Simulation summary

ordered Zr0.5Ti2.5Fe2Cu in #139 / DFT-LDA / computed band gap: 0.00 eV
K3LiCd2F9 in #164 / r2SCAN meta-GGA / computed band gap: 0.00 eV
MgS2O6·6H2O in P-1 / r2SCAN+rVV10 / computed band gap: 6.18 eV
CaPaBr6 in #12 / HSE06 hybrid DFT / computed band gap: 3.22 eV
Al2TaC3 in #164, +1% biaxial strain in the (10-10) plane / HSE06 hybrid DFT / computed band gap: 0.00 eV
AlGeO3 in #162, start: r²SCAN / GW (G₀W₀@r2SCAN) / computed band gap: 6.29 eV
bismuthinite (Bi2S3) in Pnma, -3% uniaxial strain along [001], other dimensions held / M06 / computed band gap: 2.72 eV; vs lab value: unstrained Bi2S3 (Pnma): band gap = 1.3 eV (298 K)
BeInVF6 in #1 / HSE06 hybrid DFT / computed band gap: 2.99 eV
MnFe4Pt3Pd4 in #47, +4.5% shear strain between [100] and [010] / HSE06 hybrid DFT (remark: not the ground state) / computed band gap: 0.00 eV
Sc2HfTe4 in #12 / r2SCAN+rVV10 / computed band gap: 0.00 eV
La6Bi2ON in Fm-3m / r2SCAN+rVV10 / computed band gap: 0.00 eV
TaSb3O8 in #1 / HSE06 hybrid DFT / computed band gap: 3.27 eV
AgVS2 in #194 / HSE06 hybrid DFT / computed band gap: 0.20 eV
Ge3AsP2 in #12 / sX-LDA / computed band gap: 0.77 eV
Hf2ZrCo in #62 / r2SCAN meta-GGA / computed band gap: 0.00 eV
Ba2Mn2O5 in #123 / r2SCAN meta-GGA (remark: not the ground state) / computed band gap: 0.00 eV
ordered Mg0.5Zn0.5Te in #115 / HSE06 hybrid DFT / computed band gap: 2.55 eV
Cs2Li2ZrSe4 in #21 / DD-RSH-CAM / computed band gap: 4.38 eV
Sr3Ir in #62 / rev-vdW-DF2 / computed band gap: 0.00 eV
K6Hg2O in #225 / HSE06 hybrid DFT / computed band gap: 0.00 eV
Cu2MgGeSe4 in #82 / DD-RSH-CAM with spin-orbit coupling / computed band gap: 1.62 eV
Co2Pt2Cu3(100) slab in #12, 10.2 Å film / HISS / computed band gap: 0.00 eV
InGaAlAs3 in #20 / GW (G₀W₀@r2SCAN) / computed band gap: 1.52 eV
Ra3SrO4 in #65 / r2SCAN meta-GGA / computed band gap: 2.19 eV
C15H12N2O4S in #2 / HSE06 hybrid DFT / computed band gap: 2.38 eV
Sr2RhNbO6 in #148 / HSE06 hybrid DFT / computed band gap: 2.90 eV
La2SnBr2 in R-3m, +2% biaxial strain in the (0001) plane / r2SCAN meta-GGA / computed band gap: 0.59 eV
Sr2As2S5 in #29 / HSE06 hybrid DFT / computed band gap: 2.02 eV
MgCd2Te3 in #9 / HSE06 hybrid DFT / computed band gap: 2.06 eV
Co2Ta11Se8 in #58 / HSE06 hybrid DFT / computed band gap: 0.00 eV
cubic antiperovskite Ba3SbN in #221 / HSE06 hybrid DFT / computed band gap: 0.49 eV
KLiCu2Cl4 in I222 / HSE06 hybrid DFT / computed band gap: 3.55 eV